Simulation summary

CdZn2S3 (space group Cc), at 600 K by r2SCAN => lattice thermal conductivity (a) 4.7 W/(m K), lattice thermal conductivity (b) 4.1 W/(m K), lattice thermal conductivity (c) 4.6 W/(m K)